First-principles data

Within DFT-PBE, cubic Mn2SiO4 [Fd-3m] is found to have a total magnetic moment of 0.00 μB per formula unit.
Within r²SCAN+D4, P3O4F5 [Cmc21] is found to have a net moment per formula unit of 0.00 μB.
triclinic Mn3O4F2 [P-1] was studied in r²SCAN+U, where its magnetic moment per formula unit equals 11.00 μB.
Within DFT-HSE06, La2HfO5 [Pnma] is found to have a net magnetic moment of 0.00 μB/formula unit.
Within DFT-r2SCAN, rhombohedral Th2CuN3 [R-3m] is found to have a net magnetic moment of 0.00 μB/formula unit.
Within LAK, rhombohedral Rh3TaLi4O8 [R-3m] (remark: another spin order may be lower) is found to have a magnetic moment of 2.00 μB/formula unit.
CaPbTe2 [R-3m] was studied in r²SCAN+rVV10, where its net magnetic moment equals 0.00 μB/formula unit.
Within r²SCAN+rVV10, 2H-VS2 is found to have a magnetic moment of 0.00 μB/formula unit.
orthorhombic HfSc2Se4 [Cmmm] was studied in DFT-r2SCAN, where its total magnetization per formula unit equals 0.00 Bohr magnetons.
Within r²SCAN+rVV10, monoclinic W2HfO6 [P21/c] is found to have a magnetic moment of 0.00 μB per formula unit.
orthorhombic Au2V [Immm] was studied in vdW-DF-cx (remark: other calculations of this phase find no net moment), where its total spin moment per formula unit equals 1.71 μB.
Within r²SCAN+rVV10, tetragonal V2AgSe4 [I41/amd] is found to have a total magnetization per formula unit of 3.1 Bohr magnetons.
Within DFT-r2SCAN, tetragonal Pt2SmB2C [I4/mmm] (remark: 4f moments left out) is found to have a net moment of 0.00 μB/formula unit.
trigonal Y2CI2 [P-3c1] was studied in rev-vdW-DF2, where its total magnetic moment per formula unit equals 0.00 μB.
monoclinic VCsS2 [C2/c] was studied in MS1, where its magnetic moment equals 0.00 μB/formula unit.
CuGaSi2As4 [I-4] was studied in r²SCAN+rVV10, where its total magnetic moment equals 0.00 μB/formula unit.